Computed values

Calculations on Pd$_8$In$_2$Bi intermetallic in P4/mmm with r²SCAN yield a Bi 6s electron count per atom (filled states) of 1.7, a mean energy of the filled bismuth 6s states measured from the Fermi level of -11.54 eV, a Bi 6p electron count per atom (filled states) of 3.1 and a mean energy of the filled bismuth 6p states measured from the Fermi level of -3.57 eV.

With r²SCAN, we obtain for Ba2IrIn6 in P-3m1 a Ba 5p electron count per atom (filled states) of 5.9, a mean energy of the filled barium 5p states measured from the Fermi level of -13.79 eV, an Ir 5d electron count per atom (filled states) of 8.2, a mean energy of the filled iridium 5d states measured from the Fermi level of -2.29 eV, an In 5s electron count per atom (filled states) of 1.3 and a mean energy of the filled indium 5s states measured from the Fermi level of -5.20 eV.

With r²SCAN, we obtain for the sodium gold fluoride NaAuF$_5$ in P$\bar{1}$ an Au 5d electron count per atom (filled states) of 8.3, a mean energy of the filled gold 5d states measured from the valence band edge of -3.95 eV, a F 2p electron count per atom (filled states) of 5.5 and a mean energy of the filled fluorine 2p states measured from the valence band edge of -2.60 eV.

With r2SCAN+rVV10, we obtain for the silver cadmium chloride AgCd$_5$Cl$_{12}$ in C2/m an Ag 4d electron count per atom (filled states) of 9.5, a mean energy of the filled silver 4d states measured from the valence band edge of -2.98 eV, a Cd 4d electron count per atom (filled states) of 10, a mean energy of the filled cadmium 4d states measured from the valence band edge of -6.96 eV, a Cl 3p electron count per atom (filled states) of 5.6 and a mean energy of the filled chlorine 3p states measured from the valence band edge of -2.00 eV.

With r²SCAN, we obtain for the barium silver germanide BaAgGe in Pmma a Ge 4p electron count per atom (filled states) of 3.4 and a mean energy of the filled germanium 4p states measured from the Fermi level of -2.43 eV.

With r²SCAN, we obtain for LiNiCr4Se8 in F-43m a Ni 3d electron count per atom (filled states) of 8.5, a mean energy of the filled nickel 3d states measured from the Fermi level of -2.51 eV, a Cr 3d electron count per atom (filled states) of 4.7, a mean energy of the filled chromium 3d states measured from the Fermi level of -2.13 eV, a Se 4p electron count per atom (filled states) of 4.6 and a mean energy of the filled selenium 4p states measured from the Fermi level of -2.89 eV.

With r²SCAN, we obtain for the gold scandium selenide AuSc$_6$Se$_5$ in C2/m an Au 5d electron count per atom (filled states) of 9.5, a mean energy of the filled gold 5d states measured from the Fermi level of -5.53 eV, a Sc 3d electron count per atom (filled states) of 1.9, a mean energy of the filled scandium 3d states measured from the Fermi level of -2.92 eV, a Se 4p electron count per atom (filled states) of 4.8 and a mean energy of the filled selenium 4p states measured from the Fermi level of -4.98 eV.

With r2SCAN+rVV10, we obtain for C$_{11}$H$_{16}$N$_2$O$_2$SiW in P$\bar{1}$ a N 2p electron count per atom (filled states) of 3.2, a mean energy of the filled nitrogen 2p states measured from the valence band edge of -5.31 eV, a H 1s electron count per atom (filled states) of 0.6, a mean energy of the filled hydrogen 1s states measured from the valence band edge of -5.67 eV, a W 5d electron count per atom (filled states) of 4.7 and a mean energy of the filled tungsten 5d states measured from the valence band edge of -2.48 eV.